First-principles data

- 2H-S2Sn [P-3m1]: AMSET without the carriers' screening of phonons (r2SCAN's bands fitted to HSE06's, with spin-orbit coupling) AMSET-calculated hole mobility μ_h at 600 K 6 cm² V⁻¹ s⁻¹, S (AMSET, p = 10¹⁹ cm⁻³, T = 600 K) 485 uV/K, second-best-axis μ_p at 600 K computed with AMSET 2 cm² V⁻¹ s⁻¹, Fröhlich scattering rate for holes in the pristine material at 600 K 255.2 per ps, ratio of POP to total scattering rate for holes in the pristine crystal at T = 600 K 83 %, AMSET p-type PF_best/PF_worst at 600 K and the optimal doping for the best axis 2.0